Computed values

HSE06+D3 run on InSe (indium(II) selenide) (C2/m), -2% uniaxial deformation along [100] finished: longest distance from Se to its first shell of neighbours = 2.671 Å, mean transverse strain = 2.063 %